Calculated properties

formula	symmetry	experimental value	method	coefficient of thermal expansion (CTE) in the a direction at 300 K [ppm/K]	coefficient of linear thermal expansion (CLTE) parallel to b at 300 K [ppm/K]	c-axis CTE at 300 K [ppm/K]
9R-BaMnO3	R-3m	-	r2SCAN+U	12.1	12.1	8.7
chalcopyrite CuAlTe2	-	linear thermal expansion coefficient 9.13 10⁻⁶/K (chalcopyrite, powder, 298 K, average over directions, (2a+c)/3, X-ray diffraction), linear thermal expansion coefficient 5.67 10⁻⁶/K (chalcopyrite, powder, along c, 298 K, X-ray diffraction)	r2SCAN+rVV10	8.6	8.6	6.9
Ca2AlNbO6	P21/c	-	r²SCAN	12.4	2.4	11.9
Ti3O	P-31c, trigonal	Ti3O (phase not stated): linear thermal expansion coefficient 3.3 10⁻⁶/K (293 to 373 K)	r²SCAN	6.6	6.6	8.9
MnCr2S4	C2/m	-	r²SCAN	10.8	9.7	8.5
Ni3TeO6	R3	-	r2SCAN+U	7.0	7.0	8.5
LaLuO3	Pnma	linear thermal expansion coefficient 4.1 10⁻⁶/K (perovskite, 298 to 1273 K)	r²SCAN	4.5	6.2	11.6
MgAl10O16	R3m	-	r²SCAN	5.2	5.2	4.7
willemite (Zn2SiO4)	-	linear thermal expansion coefficient 0.15 10⁻⁶/K (willemite, in the basal plane, 300 K), linear thermal expansion coefficient 2 10⁻⁶/K (willemite, along c, 300 K)	r²SCAN	0.1	0.1	1.4